{"formula": "GaInSc6", "sg": "No. 123", "xc": "r²SCAN", "states at the Fermi level [per eV per atom]": 0.63}